| compound | symmetry | case | method | remark | result |
|---|---|---|---|---|---|
| YBiNi2O6 | R3 | - | r2SCAN+U | - | bulk-to-shear modulus ratio 2.23; longitudinal acoustic velocity 5.79 km s⁻¹; v_t 3.07 km s⁻¹; average sound velocity 3.43 km s⁻¹; Debye temperature 446 K; minimum phonon thermal conductivity 1.3 W m-1 K-1 |
| VO | R-3m | started as C2/m | DFT-LDA | - | average DOS within approximately ±0.4 eV of the Fermi level 0.697 states/eV per atom |
| Na6MnBr6Cl2 | Fm-3m | - | r2SCAN+U+rVV10 | - | mean Na Bader volume 9.3 Å3; mean Mn Bader volume 12.4 Å3; mean Br Bader volume 39.8 Å3; mean Cl Bader volume 36.4 Å3 |
| MnYGe | Pnma, No. 62 | - | r2SCAN meta-GGA | - | bulk resistivity times mean free path along the axis where the product is largest 83.0 ×10⁻¹⁶ Ω m² |
| SnCd2SiP4 | I-4, No. 82 | Al(Sn), under the most favorable growth conditions for the defect | r2SCAN with HSE06 band edges | - | defect formation energy ΔH_D,q (q = +1, E_F = E_V) 1.05 eV; defect formation energy ΔH_D,q (q = 0, E_F = E_V) 1.07 eV; defect formation energy ΔH_D,q (q = -1, E_F = E_V) 1.10 eV |
| Ti2Sc2O7 | C2/m, No. 12 | - | r2SCAN meta-GGA | - | vibrational Helmholtz energy A_vib at 50 K 72 meV per atom; vibrational Helmholtz energy A_vib at 100 K 71 meV per atom; vibrational Helmholtz energy A_vib at 200 K 63 meV per atom; vibrational Helmholtz energy A_vib at 298 K 49 meV per atom; vibrational Helmholtz energy A_vib at 600 K -31 meV per atom; vibrational Helmholtz energy A_vib at 1000 K -191 meV per atom |
| TiCoPdSn | I-4m2 | - | r2SCAN meta-GGA | - | reflectivity for light of wavelength 450 nm 51 %; reflectivity for light of wavelength 550 nm 49 %; reflectivity for light of wavelength 633 nm 49 %; reflectivity for light of wavelength 650 nm 49 % |
| chalcopyrite MgSiAs2 | I-42d | - | r2SCAN with spin–orbit coupling | - | intrinsic σ/τ at 900 K 0.00046 ×10¹⁸ per Ω m s |
| Ca3SiO | Pnma, No. 62 | O 1s core-level photoemission | HSE06 hybrid DFT | - | BE relative to the VBM 529.63 eV |
| Zr5Se2S4 | C2/m | - | r2SCAN meta-GGA | - | atomic volume 19.6 A^3/atom |
| Zr2ScCa3As6 | C2/m, No. 12 | - | r2SCAN meta-GGA | - | interband imaginary permittivity ε″ at 3 eV 5.8; interband imaginary permittivity ε″ at 5 eV 10 |
| GaP | - | (Si(Ga)–H(i)) defect complex | HSE06 hybrid DFT | shallow levels aren't counted | highest stable charge state q_max 2 e; lowest stable q 0 e |
| SnCuYS3 | P2_1/m, No. 11 | p-type conduction | r2SCAN with spin–orbit coupling | - | thermoelectric power (TEP) at 300 K with doping of 1e+18 per cubic centimetre 505 μV K⁻¹; thermoelectric power (TEP) at 300 K with doping of 1e+19 per cubic centimetre 310 μV K⁻¹; thermoelectric power (TEP) at 300 K with doping of 1e+20 per cubic centimetre 147 μV K⁻¹; thermoelectric power (TEP) at 300 K with doping of 1e+21 per cubic centimetre 74 μV K⁻¹ |
| MoTa2Ti | Immm, No. 71 | - | r2SCAN meta-GGA | - | polycrystalline shear wave velocity 2.440 km s⁻¹; θ_D from the mean sound velocity 315.7 K |
| PrP5O14 | P21/c | - | HSE06 hybrid DFT | 4f levels left out | calculated VBM–CBM gap 7.53 eV |
| In5P2As3 | Cm, No. 8 | 6 GPa | r2SCAN meta-GGA | without LO-TO splitting | highest-frequency Γ mode without LO–TO splitting 355 cm-1 |
| GaAl5Te6 | Cm, No. 8 | - | rVV10 | - | calculated VBM–CBM gap 0.98 eV |
| FeMnN | P31m, No. 157 | - | DFT-LDA | - | atomic volume 8.6 A^3/atom |
| Bi4SeS5 | C2/m | - | HSE06 with spin–orbit coupling | - | intrinsic conductivity per relaxation time σ/τ at 300 K along the least conductive axis 0.00011 ×10¹⁸ per Ω m s; intrinsic conductivity per relaxation time σ/τ at 600 K along the least conductive axis 0.023 ×10¹⁸ per Ω m s; intrinsic conductivity per relaxation time σ/τ at 900 K along the least conductive axis 0.18 ×10¹⁸ per Ω m s |
| V4BaO9 | P2/c, No. 13 | T = 600 K | r2SCAN+U | - | 50% quantile of the κ_L-weighted phonon frequency distribution 56 cm-1; 90% quantile of the κ_L-weighted phonon frequency distribution 278 cm-1 |
| pseudo-hollandite Cr5TlS8 | - | - | r2SCAN meta-GGA | - | mean-field critical temperature 236 K |
| Sr3B2S6 | C2/c | at 300 K | r2SCAN meta-GGA | - | lattice thermal conductivity κ_L 1.6 W m-1 K-1; k_L (no isotope scattering) 1.6 W m-1 K-1; lattice thermal conductivity at a crystallite size of 100 nm 1.3 W m-1 K-1; lattice component of thermal diffusivity 1.1 mm²/s; constant-volume heat capacity 1.48 MJ/(m³ K); heat-capacity-weighted phonon–phonon linewidth in per cent of frequency 2.4 |
| P-4m2 AlGaAs2(001) [zincblende (100)] on C2/m Al2O3(100) | - | - | r2SCAN+rVV10 with HSE06 band edges | - | valence band offset of AlGaAs2 with respect to Al2O3 3.56 eV; conduction band offset of AlGaAs2 with respect to Al2O3 -1.33 eV |
| tetragonal HfO2(001) on a half-Heusler VFeSb(100) substrate | - | - | r2SCAN+rVV10 | - | work of interfacial separation 1.34 J m⁻²; minimum interfacial distance 1.86 Å; interface dipole 0.491 eV |
| WAg2S4 | P-42m, No. 111 | - | r2SCAN and r2SCAN+rVV10 | - | highest infrared-active longitudinal optical mode frequency 433 cm-1 |
| CoTa2 | I4/mcm, No. 140 | - | r2SCAN meta-GGA | - | average on-site force constant of Ta 182 N/m; average on-site force constant of Co 180 N/m |
| Rh2NiMgB | P4/mmm, No. 123 | - | r2SCAN meta-GGA | - | shear elastic modulus 96.3 GPa; Young modulus 246 GPa; Poisson's ratio ν 0.28; crystallographic density D_x 7.82 g/cm^3; hydrostatic bulk modulus 183 GPa; elastic anisotropy index Aᵁ 0.75 |
| TaTl3Se4 | I-43m, No. 217 | - | r2SCAN+rVV10 | - | shear elastic modulus 7.7 GPa; Young modulus 21.0 GPa; Poisson's ratio ν 0.36; crystallographic density D_x 7.55 g/cm^3; hydrostatic bulk modulus 25.9 GPa; elastic anisotropy index Aᵁ 3.9 |
| CrAlGa2O6 | R3, No. 146 | - | r2SCAN+U | - | splitting between the top valence band and the next same-spin band 0.06 eV |
| SnSiSe4 | I-4, No. 82 | - | GGA-PBEsol | - | C33 30.99 GPa; C44 18.57 GPa; Poisson's ratio (Voigt–Reuss–Hill average) 0.247; longitudinal acoustic velocity (polycrystalline average) 2.591 km s⁻¹; polycrystalline shear wave velocity 1.503 km s⁻¹; θ_D from the mean sound velocity 163.3 K |
| ZrTeSe4 | P2/m, No. 10 | - | r2SCAN+rVV10 | - | vibrational Helmholtz energy A_vib at 50 K 23 meV per atom; vibrational Helmholtz energy A_vib at 100 K 17 meV per atom; vibrational Helmholtz energy A_vib at 200 K -8 meV per atom; vibrational Helmholtz energy A_vib at 298 K -44 meV per atom; vibrational Helmholtz energy A_vib at 600 K -199 meV per atom; vibrational Helmholtz energy A_vib at 1000 K -464 meV per atom |
| Zr2HfC2 | Immm, No. 71 | - | r2SCAN meta-GGA | - | real part of the relative permittivity at 633 nm 1.7; imaginary dielectric function ε_2(633 nm) 15 |